HSE06 hybrid DFT predicts that Pt2CuAl4 (I4/mmm) has a unit-cell volume of 210.6 Å³ and a number of atoms in the cell of 14.